Within strained cells' stresses (r2SCAN+rVV10), ordered Cd₀.₈Zn₀.₂Se (I4̄, tetragonal) (temperature: 900, bands: hse06, carriers: electrons, doping: 19) is found to have a longitudinal modulus M passed to AMSET of 79 GPa.

Electrons in ScY₂LaSe₆ (R3, rhombohedral) was studied in r2SCAN + spin-orbit coupling, where its peak τ-scaled power factor σS²/τ at room temperature equals 17 ×10¹⁰ W/(m K² s), its peak τ-scaled power factor σS²/τ at 600 K equals 32 ×10¹⁰ W/(m K² s) and its peak τ-scaled power factor σS²/τ at 900 K equals 37 ×10¹⁰ W/(m K² s).

ZrSe₃ (P2₁/m, monoclinic) was studied in r2SCAN+rVV10, where its NN Se–Se separation equals 2.35 Å and its minimum zirconium–selenium bond distance d_min equals 2.73 Å.

Within r2SCAN, Sr4MgGa2 (R-3m) is found to have a V_zz(Mg) of -0.12 ×10²¹ V/m², an EFG asymmetry parameter η at the Mg site of 0.00, a size of the Mg NMR quadrupolar coupling C_Q of 0.600 MHz, a highest-frequency Mg NQR line of 0.180 MHz, a V_zz(Ga) of -0.79 ×10²¹ V/m² and an EFG asymmetry parameter η at the Ga site of 0.00.

a-TiO₂–La₂O₃ (79.5 mol% TiO₂, 20.5 mol% La₂O₃) was studied in r2SCAN+rVV10 (remark: a learned potential made the glass), where its harmonic lattice specific heat C_V at 500 K equals 0.583 kJ/(kg K) and its harmonic lattice specific heat C_V at 600 K equals 0.602 kJ/(kg K).

AgNa₄F₅ (Immm, orthorhombic) was studied in r2SCAN, harmonic, where its highest lattice vibrational frequency from the r2SCAN meta-GGA equals 411 cm^-1, its minimum r2SCAN phonon frequency at cell-doubling zone-boundary points (negative if imaginary) equals 42 cm^-1, its upper-to-lower edge frequency ratio of the lowest phonon band gap (r2SCAN, 1 if no gap) equals 1 and its volumetric lattice heat capacity C_V/V at 298 K from r2SCAN harmonic phonons equals 2.955 MJ/(m³·K).

Within r2SCAN, RhCaF₆ (C2/m, monoclinic) is found to have a minimum rhodium–fluorine bond distance d_min of 1.89 Å and a minimum calcium–fluorine bond distance d_min of 2.23 Å.

Within r2SCAN, Sn₆Ni₆Sr (Immm, orthorhombic) is found to have an absorption cross section per unit volume of a small sphere in water from 400 to 700 nm of 13 μm²/μm³ and an absorption cross section per unit volume of a small sphere in water from 700 to 1350 nm of 5.9 μm²/μm³.

Within r2SCAN+U, Zr₂MnNa₅F₁₅ (Cmcm, orthorhombic) is found to have a Pugh ratio (K/G) of 2.02, a v_l of 4.92 km/s, a transverse sound velocity of 2.68 km/s, a mean acoustic wave velocity of 2.99 km/s, a Debye characteristic temperature of 379 K and a theoretical minimum κ_L of 1.0 W/mK.

ScZn2Al (P4/mmm) was studied in r2SCAN, where its E_form equals -0.35 eV/atom.

Within r2SCAN+rVV10, ZrIn₂I₄Cl₂ (C2/m, monoclinic) is found to have an E_form of -1.11 eV/atom.

sulvanite-type VCu₃Te₄ was studied in r2SCAN and r2SCAN+rVV10 (remark: signs depend on the cell's orientation), where its Pockels tensor component r41 (electronic part) equals 1.08 pm/V.

ZnGaSnBi3 (C2) was studied in v2-sregTM, where its mean density of states in a window of roughly ±0.4 eV centred on E_F equals 0.172 states/eV per atom.

Within r2SCAN, Ba₇PtB₆O₁₈ (R3̄, rhombohedral) (at 600 K) is found to have a lattice thermal conductivity along the a axis within a single 100 nm grain of 0.83 W/mK, a grain-interior phonon thermal conductivity parallel to b at 100 nm grain size of 0.83 W/mK and a c-axis κ_ph within one 100 nm crystallite of 0.94 W/mK.

Within r2SCAN with HSE06 band edges, ScRh on CdSe(0001) (remark: this method failed its lab check) is found to have an n-type Schottky barrier height of -0.57 eV and a p-type Schottky barrier height of 1.99 eV.

Within r2SCAN+rVV10, ZnNdCsTe₃ (Cmcm, orthorhombic) is found to have a D_calc of 5.42 g/cm3 and a formation energy ΔE_cp relative to the most competing phases of -7 meV per atom. In experiments on it, the density is 5.45 g/cm³ (orthorhombic, 153 K, calculated from X-ray cell).